Simulation summary

formula & symmetry & system & theory & remark & result \\
\hline
inverse Heusler Mn$_2$CoGe & - & - & PBEsol & doubtful & reflectivity at 589 nm 66.32 %; RI at 589 nm 4.824; absorption index k at 589 nm 4.835; RI at 193 nm 1.721; absorption index k at 193 nm 1.936 \\
monoclinic Ru$_4$TeSe$_7$ & Pm, no. 6 & - & r²SCAN+rVV10 & - & magnetic moment per atom 0.0 μB per atom \\
cubic Ho$_2$MgSe$_4$ (holmium magnesium selenide) & Fd$\bar{3}$m, no. 227 & - & r²SCAN+rVV10 & - & E$_f$ -2.0 eV/atom \\
orthorhombic CeAcTaN$_4$ (cerium actinium tantalum nitride) & Cmcm, no. 63 & - & r2SCAN & - & E$_f$ -1.5 eV/atom \\
cubic NaTl$_2$AsF$_6$ & Fm$\bar{3}$m, no. 225 & - & r2SCAN & - & average Bader volume per Na atom 7.7 Å^3; average Bader volume per Tl atom 27.5 Å^3; average Bader volume per As atom 10.5 Å^3; average Bader volume per F atom 14.6 Å^3 \\
Cs2TaSI5 & I4mm & - & r2SCAN & - & E$_f$ -1.3 eV/atom \\
hexagonal GdFe$_4$B (gadolinium iron boride) & P6/mmm, no. 191 & - & r2SCAN & - & N_5d(E$_F$) of Gd in states/(eV·Gd atom) 0.26; N_4f(E$_F$) of Gd in states/(eV·Gd atom) 0.018; N_3d(E$_F$) of Fe in states/(eV·Fe atom) 0.39; N_2p(E$_F$) of B in states/(eV·B atom) 0.20 \\
trigonal TlRuO$_3$ (thallium ruthenium oxide) & P$\bar{3}$1c, no. 163 & - & r2SCAN & - & mass per unit volume 7.00 g/cm3; formation energy with respect to competing phases -6 meV atom⁻¹; cohesive energy per atom 4.43 eV/atom \\
HfPdSn(100) covered by Ba$_2$PdF$_6$(100) & - & - & r²SCAN+rVV10 with HSE06 band edges & - & valence band discontinuity ΔE$_v$ (positive if higher in Ba$_2$PdF$_6$) -2.69 eV; conduction band discontinuity ΔE$_c$ (positive if higher in Ba$_2$PdF$_6$) 0.76 eV \\
rhombohedral Sb$_6$MoO$_{12}$ & R$\bar{3}$, no. 148 & - & PBEsol & - & harmonic mean of the directional hole effective masses 1.044 m_0; isotropic shear modulus μ (Hill approximation) 17.90 GPa; Young's modulus (Voigt–Reuss–Hill average) 45.87 GPa; elastic tensor component C$_{11}$ 53.16 GPa; elastic tensor component C$_{12}$ 22.85 GPa \\
cubic Sc$_6$Ga$_2$O (scandium gallium oxide) & Fm$\bar{3}$m, no. 225 & (1 1 1)-oriented surface, top layer half a plane of O, then Sc$_3$Ga & r2SCAN & - & workfunction 3.8 eV \\
crystalline Ta$_3$ZrN$_4$/a-HfO$_2$ gate stack & - & - & r²SCAN with HSE06 band edges & a learned potential made the glass; doubtful & p-type SBH 3.351 eV \\